DFT results

| formula | space group | theory | remark | E$_{mix}$ (ref. Sc$_{6}$Bi$_{2}$PS$_{3}$ and Sc$_{6}$Sb$_{2}$PS$_{3}$, both C2/m) [meV atom⁻¹] |
|---|---|---|---|---|
| Sc6BiSbPS3 | C2 | SCAN | doubtful: it includes the strain energy of another functional's geometry | 0.590 |